First-principles data

Sc8NSe3S3 [No. 166]; r2SCAN; L* (CIELAB colour): 74; CIELAB a*: -3; CIE b*: 22; CIE 1976 a,b chroma: 22